First-principles data

HgCdSeTe (Pmn21) was studied in r2SCAN meta-GGA, where its density equals 6.712 g/cm³, its mean distance to the nearest neighbour equals 2.716 Å, its lattice constant a equals 4.502 Å, its lattice constant b equals 8.991 Å, its lattice constant c equals 6.352 Å and its mean distance from the Cd site to its 4 nearest neighbours equals 2.721 Å.
Within r²SCAN+rVV10, HfP2S8 (C2/m) is found to have a cohesive energy with spin-orbit coupling of 4.01 eV/atom.
Pb2HgO2Br2 (C2/m) was studied in HSE06 hybrid DFT, where its theoretical least direct gap equals 3.29 eV, its theoretical band gap with spin-orbit coupling equals 2.78 eV and its theoretical least direct gap with spin-orbit coupling equals 3.10 eV.
Within r²SCAN with HSE06 band edges, magnesium at the aluminum position (Mg_Al) in GaAl3O6 (R-3) (Wyckoff 6c, x = 0, y = 0, z = 0.43, in the chemical potential limit that most favors the defect) (remark: further charges may be stable) is found to have a formation energy with Fermi level at valence band top (charge 0) of 2.02 eV and a formation energy with Fermi level at valence band top (charge -1) of 3.54 eV.